Calculated properties

[r²SCAN+rVV10] monoclinic TlCu(SO₄)(OH) (space group P2₁/m): Cv(50 K) = 48.6 J/(mol K), Cv(100 K) = 80.1 J/(mol K), Cv(200 K) = 120.6 J/(mol K), Cv(298 K) = 148.5 J/(mol K), Cv(600 K) = 189.9 J/(mol K), Cv(1000 K) = 207.0 J/(mol K)
[PBEsol] tetragonal CaYS₂ (space group P4/mmm): absolute entropy at 298.15 K = 110.76 J/(mol K)
[r²SCAN+rVV10] tetragonal La₅ZnSe₄ (space group I4/m): formation energy relative to the convex hull = 12 meV per atom, cohesive energy = 5.23 eV atom⁻¹, D(EF) = 0.49 per eV per atom, γ_bare = 11.7 mJ/(mol K²), volumetric mass density = 6.26 g/cc
[r2SCAN] orthorhombic MgHf₂Zr₂ (space group Cmcm): formation energy relative to the convex hull = 55 meV per atom, cohesive energy = 5.13 eV atom⁻¹, D(EF) = 0.67 per eV per atom, γ_bare = 7.90 mJ/(mol K²), volumetric mass density = 8.24 g/cc, heat of formation with spin-orbit effects included = 0.031 eV atom⁻¹
[r²SCAN+rVV10] orthorhombic Sr₇Bi₃N₂ (space group Cmmm): formation energy relative to the convex hull = 67 meV per atom, cohesive energy = 3.60 eV atom⁻¹, D(EF) = 0.50 per eV per atom, γ_bare = 14.2 mJ/(mol K²), volumetric mass density = 5.94 g/cc, heat of formation with spin-orbit effects included = -1.030 eV atom⁻¹
[r2SCAN] tetragonal LaAl₈ (space group I4/mmm): formation energy relative to the convex hull = 154 meV per atom, cohesive energy = 3.69 eV atom⁻¹, D(EF) = 0.45 per eV per atom, γ_bare = 9.45 mJ/(mol K²), volumetric mass density = 3.47 g/cc
[r²SCAN+rVV10] Rb2PtAs2 (space group Cmcm): Cv(50 K) = 69.0 J/(mol K), Cv(100 K) = 100.5 J/(mol K), Cv(200 K) = 117.0 J/(mol K), Cv(298 K) = 121.0 J/(mol K), Cv(600 K) = 124.0 J/(mol K), Cv(1000 K) = 124.5 J/(mol K)
[PBEsol+DMFT] MnSi2, (001) film, about 15 Å thick: coefficient of the T-linear term in the electronic heat capacity = 20.799 mJ/(mol K²)
[r2SCAN] tetragonal TmNi₄As₂ (space group P4₂/mnm): formation energy relative to the convex hull = 0.0 meV per atom, D(EF) = 0.67 per eV per atom, γ_bare = 10.99 mJ/(mol K²), volumetric mass density = 9.65 g/cc
[r2SCAN] triclinic Ca₄TiN₄ (space group P1̄): Cv(50 K) = 20.7 J/(mol K), Cv(100 K) = 73.8 J/(mol K), Cv(200 K) = 146.7 J/(mol K), Cv(298 K) = 180.0 J/(mol K), Cv(600 K) = 211.5 J/(mol K), Cv(1000 K) = 219.6 J/(mol K)
[r2SCAN] cubic Co₂VSi (space group Fm3̄m): heat capacity per unit mass at room temperature = 0.463 kJ/(kg K), electronic heat capacity = 1.6 J/(mol K)
[r²SCAN+U] orthorhombic LiMnAsO₄ (space group Pnma): lattice vibrational entropy at 50 K = 7.7 J/(mol K), lattice vibrational entropy at 100 K = 33.6 J/(mol K), lattice vibrational entropy at 200 K = 91.0 J/(mol K), lattice vibrational entropy at 298 K = 138.6 J/(mol K), lattice vibrational entropy at 600 K = 242.2 J/(mol K), lattice vibrational entropy at 1000 K = 326.2 J/(mol K)